With PET-MAD-S 1.6 (machine-learned potential), we obtain for Au2SiS3 in Cc a unit-cell volume (Z = 4) of 527.5 Å³ and a volume per atom of 21.98 Å³.